DFT results

Ti$_2$Cd (space group I4/mmm, tetragonal) by r2SCAN => interband ε2 (3 eV) 15, interband ε2 (5 eV) 6.8
Na$_2$PdH$_4$ (space group I4/mmm, tetragonal) by r²SCAN shifted to the HSE06 gap => onset of direct absorption at 1 per μm 3.48 eV, computed onset above band gap 0.01 eV, onset of direct absorption at 10 per μm 3.99 eV, direct absorption at 589 nm 0.00 per μm, efficiency of an ideal solar cell 0.5 μm thick by direct absorption 1.3 %
magnesium orthogermanate (space group Pnma, orthorhombic), point defect $\mathrm{Cu_{Mg}}$ by the study of a defect in DD-RSH-CAM (with r²SCAN's lattice and size correction) => defect's donor level by DD-RSH-CAM, below the conduction-band bottom 5.92 eV, defect's acceptor level by DD-RSH-CAM, above the valence-band top 6.68 eV, defect's deepest level by DD-RSH-CAM, from the nearer band edge 1.93 eV
Ru2Ge3 (space group P-4c2) by SCAN => computed band gap 0.41 eV [observed: band gap 0.34 eV (tetragonal high-temperature phase, high-temperature phase, gap derived from resistivity, resistivity vs temperature)]
CdSn$_4$Te$_5$ (space group I4, tetragonal) by r2SCAN => volume 31.4 Å³ per atom
V$_2$W$_3$Cr$_2$ (space group R-3m, rhombohedral) by r2SCAN => sizes of spin moments (with spin-orbit coupling, V) 0.58 μB, sizes of spin moments (with spin-orbit coupling, Cr) 0.75 μB
MoO3-II (space group P21/m), Pd substituting for Mo, 1 in 8 by LDA (remark: doubtful: it includes the strain energy of another functional's geometry) => substitution energy 10.12 eV
Sr$_8$RhPt$_2$ (space group C2/m, monoclinic) by r2SCAN => states at the Fermi level per eV per atom of its element (Sr 4d) 0.42, states at the Fermi level per eV per atom of its element (Rh 4d) 0.11, states at the Fermi level per eV per atom of its element (Pt 5d) 0.061
YRh$_2$(100) (Fd-3m)/HfZrO$_4$(001) (P2$_1$) [ferroelectric hafnia (100)] by r²SCAN+rVV10 (remark: this method failed a lab check: work of separation) => work of separation 2.35 J/m²
Sc$_2$PtAg (space group P4/mmm, tetragonal) by r2SCAN => states at the Fermi level 0.65 per eV per atom
Mg$_3$RhCu$_2$ (space group P-3m1, trigonal) by r2SCAN => computed band gap 0.00 eV
LuFeGe$_2$ (space group Cmcm, orthorhombic), under biaxial strain of -4.5% in the (001) plane, other dimensions fixed by r2SCAN => mean distance to the nearest neighbour 2.391 Å, shortest distance from Lu to its first shell of neighbours 2.943 Å, longest distance from Lu to its first shell of neighbours 3.425 Å
AuAlS$_2$ (space group R-3m, rhombohedral), electrons by HSE06 + spin-orbit coupling => Seebeck coefficient at 600 K (doping 1e+18 per cm³) -541 μV/K, Seebeck coefficient at 600 K (doping 1e+19 per cm³) -344 μV/K, Seebeck coefficient at 600 K (doping 1e+20 per cm³) -160 μV/K, Seebeck coefficient at 600 K (doping 1e+21 per cm³) -44 μV/K
GaIn$_4$N$_5$ (space group I4/m, tetragonal) by SevenNet-l3i5 (machine-learned potential) => lowest optical phonon at the zone centre (negative if imaginary) -157.6 cm⁻¹
Pd$_3$Au$_2$Zn$_2$ (space group C2/m, monoclinic) by r2SCAN => field gradient Vzz (Zn) 2.33 ×10²¹ V/m², field gradient's asymmetry (Zn) 0.11, quadrupole coupling size (Zn) 6.88 MHz, highest NQR line (Zn) 2.06 MHz
Bi$_{12}$SnO$_{20}$ (space group I23, cubic) by HSE06 => bulk modulus 56 GPa
YVO$_3$ (space group Imma, orthorhombic) by r²SCAN+U => electron density of states mass 4.0 m_e, effective density of conduction states at 300 K 2e+20 per cm³, distance to the next conduction band of its spin 0.29 eV, hole mass 7.1 m_e, hole density of states mass 11 m_e, effective density of valence states at 300 K 8.6e+20 per cm³
HfZrTiZn (space group P4mm, tetragonal) by r2SCAN => shear modulus 53.2 GPa, Young's modulus 137 GPa, Poisson ratio 0.29, density 8.29 g/cm³, hydrostatic bulk modulus 107 GPa, universal anisotropy index 1.2
Hf$_3$ZrSi$_2$Te$_2$ (space group P3m1, trigonal) by PBEsol => density of states within about 0.2 eV of the Fermi level 0.246 states/eV per atom, shear modulus (Hill average) 60.65 GPa, Young's modulus (Hill average) 154.1 GPa, elastic constant C11 159.1 GPa, elastic constant C12 80.88 GPa, elastic constant C13 87.67 GPa
HfRh8 (space group I4/mmm) by r2SCAN => permittivity at 633 nm (ε1) -22, permittivity at 633 nm (ε2) 26
Ir(111) (Fm-3m)/AlPO$_4$(10-10) (P3$_1$21) by r²SCAN+rVV10 with HSE06 band edges (remark: this method failed a lab check: a barrier's change between two metals on one substrate) => electron barrier 2.16 eV, hole barrier 5.69 eV
lead disulfide (space group Fd-3m, cubic) by HSE06 => lowest optical phonon at the zone centre (negative if imaginary) 34.02 cm⁻¹
Li2TaNbSe4 (space group P-6m2) by HSE06 => computed least direct gap 1.47 eV, computed band gap with spin-orbit coupling 0.94 eV, computed least direct gap with spin-orbit coupling 1.25 eV
CuInSeS (space group Cc) by r2SCAN => mean electron effective mass 0.08 electron masses